Computed values

Calculations on C12H21N2NaS [P-1] with r2SCAN+rVV10 yield an elastic constant (C45) of -1.3 GPa, an elastic constant (C46) of -2.0 GPa and an elastic constant (C56) of -0.1 GPa.
With r²SCAN, we obtain for V2Ir3Pt [Cmmm] an elastic constant (C11) of 463 GPa, an elastic constant (C12) of 223 GPa, an elastic constant (C13) of 229 GPa, an elastic constant (C22) of 478 GPa, an elastic constant (C23) of 212 GPa and an elastic constant (C33) of 473 GPa.
Calculations on Zn3Se2S [Cc] with r²SCAN yield an elastic constant (C44) of 27.9 GPa, an elastic constant (C55) of 27.7 GPa, an elastic constant (C66) of 36.0 GPa, an elastic constant (C15) of 11.6 GPa, an elastic constant (C25) of -11.5 GPa and an elastic constant (C35) of -0.1 GPa.
Calculations on Y8PtAs3Se4 [R-3m] with r²SCAN yield an elastic constant (C12) of 41.1 GPa, an elastic constant (C13) of 54.8 GPa, an elastic constant (C33) of 117 GPa, an elastic constant (C44) of 53.2 GPa and an elastic constant (C14) of -16.5 GPa.
Calculations on Fe(NH3)2C2O4 [C2/c] with r2SCAN+U+rVV10 yield an elastic constant (C46) of -2.3 GPa.
Calculations on C12H8CdCl2N2 [C2/c] with r2SCAN+rVV10 (remark: elastically unstable) yield an elastic constant (C44) of 3.9 GPa, an elastic constant (C55) of 11.5 GPa, an elastic constant (C66) of -0.2 GPa, an elastic constant (C15) of 4.1 GPa, an elastic constant (C25) of 2.3 GPa and an elastic constant (C35) of 2.7 GPa.
With r²SCAN, we obtain for Mg2CuGe2 [C2/m] an elastic constant (C44) of 18.9 GPa, an elastic constant (C55) of 57.2 GPa, an elastic constant (C66) of 28.0 GPa, an elastic constant (C15) of 18.9 GPa, an elastic constant (C25) of 10.8 GPa and an elastic constant (C35) of -11.7 GPa.
Calculations on Mg3PtZn [Pmmn] with r²SCAN yield an elastic constant (C44) of 15.6 GPa, an elastic constant (C55) of 41.5 GPa and an elastic constant (C66) of 28.5 GPa.
Calculations on Y4Ni2GaGe4 [C2/m] with r²SCAN yield an elastic constant (C46) of 6.9 GPa.
Calculations on ordered ZrSe1.5S0.5 [Pmn2_1] with r2SCAN+rVV10 yield an elastic constant (C44) of 6.6 GPa, an elastic constant (C55) of 7.0 GPa and an elastic constant (C66) of 47.1 GPa.
Calculations on Sr6CaMg2 [C2/m] with r²SCAN yield an elastic constant (C11) of 23.0 GPa, an elastic constant (C12) of 11.2 GPa, an elastic constant (C13) of 11.7 GPa, an elastic constant (C22) of 24.8 GPa, an elastic constant (C23) of 8.8 GPa and an elastic constant (C33) of 22.1 GPa.
With r²SCAN, we obtain for LaScNiP2 [P6_3mc] an elastic constant (C11) of 202 GPa, an elastic constant (C12) of 74.6 GPa, an elastic constant (C13) of 63.6 GPa, an elastic constant (C33) of 193 GPa and an elastic constant (C44) of 78.0 GPa.
With r²SCAN, we obtain for V5W5Si6 [Cm] an elastic constant (C11) of 460 GPa, an elastic constant (C12) of 144 GPa, an elastic constant (C13) of 156 GPa, an elastic constant (C22) of 405 GPa, an elastic constant (C23) of 145 GPa and an elastic constant (C33) of 459 GPa.
Calculations on Nb6SnTe [Pm-3] with r²SCAN yield an elastic constant (C11) of 325 GPa, an elastic constant (C12) of 102 GPa and an elastic constant (C44) of 70.2 GPa.
Calculations on A15 Mo3Al [Pm-3n] with r²SCAN yield an elastic constant (C11) of 455 GPa, an elastic constant (C12) of 127 GPa and an elastic constant (C44) of 111 GPa.
Calculations on Na3OsO4(OH)2 [P2_1/m] with r²SCAN yield an elastic constant (C11) of 72.1 GPa, an elastic constant (C12) of 29.9 GPa, an elastic constant (C13) of 34.8 GPa, an elastic constant (C22) of 59.6 GPa, an elastic constant (C23) of 23.7 GPa and an elastic constant (C33) of 101 GPa.
With r²SCAN, we obtain for Ba6Co25S27 [P-1] an elastic constant (C44) of 36.9 GPa, an elastic constant (C55) of 36.6 GPa, an elastic constant (C66) of 35.2 GPa, an elastic constant (C14) of -0.2 GPa, an elastic constant (C15) of -0.6 GPa and an elastic constant (C16) of -1.9 GPa.
Calculations on Fe5Co3 [Pmmm] with r²SCAN yield an elastic constant (C11) of 320 GPa, an elastic constant (C12) of 147 GPa, an elastic constant (C13) of 150 GPa, an elastic constant (C22) of 376 GPa, an elastic constant (C23) of 81.8 GPa and an elastic constant (C33) of 351 GPa.
Calculations on Sr3GaAlSn2 [Imm2] with r²SCAN yield an elastic constant (C11) of 97.3 GPa, an elastic constant (C12) of 16.1 GPa, an elastic constant (C13) of 20.9 GPa, an elastic constant (C22) of 69.0 GPa, an elastic constant (C23) of 18.2 GPa and an elastic constant (C33) of 83.9 GPa.
With r²SCAN, we obtain for SrSnIrO6 [P-31c] an elastic constant (C11) of 209 GPa, an elastic constant (C12) of 110 GPa, an elastic constant (C13) of 60.0 GPa, an elastic constant (C33) of 96.5 GPa, an elastic constant (C44) of 41.5 GPa and an elastic constant (C15) of 14.1 GPa.
Calculations on PZT 75/25 [Pm] with r²SCAN yield an elastic constant (C46) of 12.6 GPa.
With r²SCAN, we obtain for LaCuMgS3 [P2_1/m] an elastic constant (C44) of 36.2 GPa, an elastic constant (C55) of 37.4 GPa, an elastic constant (C66) of 41.0 GPa, an elastic constant (C15) of -14.1 GPa, an elastic constant (C25) of -3.6 GPa and an elastic constant (C35) of -9.9 GPa.
With r²SCAN, we obtain for Ta2Nb5Pt [I4/mmm] an elastic constant (C11) of 297 GPa, an elastic constant (C12) of 163 GPa, an elastic constant (C13) of 153 GPa, an elastic constant (C33) of 292 GPa, an elastic constant (C44) of 75.4 GPa and an elastic constant (C66) of 82.2 GPa.
With r²SCAN, we obtain for Hf4SnSiC2 [P-6m2] an elastic constant (C11) of 281 GPa, an elastic constant (C12) of 73.0 GPa, an elastic constant (C13) of 109 GPa, an elastic constant (C33) of 293 GPa and an elastic constant (C44) of 117 GPa.
Calculations on GeSiAsP [P3m1] with r2SCAN+rVV10 and r2SCAN yield an elastic constant (C11) of 159 GPa, an elastic constant (C12) of 33.1 GPa, an elastic constant (C13) of 14.3 GPa, an elastic constant (C33) of 24.2 GPa, an elastic constant (C44) of 10.2 GPa and an elastic constant (C14) of 5.9 GPa.
Calculations on V5Ga [Cmmm] with r²SCAN yield an elastic constant (C11) of 249 GPa, an elastic constant (C12) of 77.4 GPa, an elastic constant (C13) of 122 GPa, an elastic constant (C22) of 225 GPa, an elastic constant (C23) of 106 GPa and an elastic constant (C33) of 233 GPa.
Calculations on LaV3O9 [C2221] with r²SCAN yield an elastic constant (C44) of 8.1 GPa, an elastic constant (C55) of 13.1 GPa and an elastic constant (C66) of 23.4 GPa.
With r²SCAN, we obtain for Pd6Bi [R-3m] (remark: elastically unstable) an elastic constant (C11) of 242 GPa, an elastic constant (C12) of 131 GPa, an elastic constant (C13) of 98.6 GPa, an elastic constant (C33) of 272 GPa, an elastic constant (C44) of 22.2 GPa and an elastic constant (C14) of 40.5 GPa.
Calculations on AuSn4P2 [C2/m] with r2SCAN+rVV10 yield an elastic constant (C46) of 6.2 GPa.
With r2SCAN+U, we obtain for NiTi2O2(PO4)2 [P2_1/c] an elastic constant (C46) of 3.1 GPa.
Calculations on Zr2TaS6 [C2/m] with r2SCAN+rVV10 yield an elastic constant (C46) of 22.1 GPa.
Calculations on MnSc2TiO6 [P2_1/c] with r2SCAN+U yield an elastic constant (C11) of 234 GPa, an elastic constant (C12) of 74.5 GPa, an elastic constant (C13) of 55.6 GPa, an elastic constant (C22) of 356 GPa, an elastic constant (C23) of 109 GPa and an elastic constant (C33) of 148 GPa.